Simulation summary

* indium vanadium oxide (In$_{2}$V$_{2}$O$_{7}$) [#227]: r²SCAN+U with the gap of HSE06, with independent particles film's extinction coefficient k at 365 nm 0.16, film's refractive index n at 365 nm 2.68
* lithium indium protactinium sulfide (LiIn$_{2}$PaS$_{6}$) [#146]: r²SCAN electron mass (in the ab plane) 12 m_e, electron mass (along c) 7.4 m_e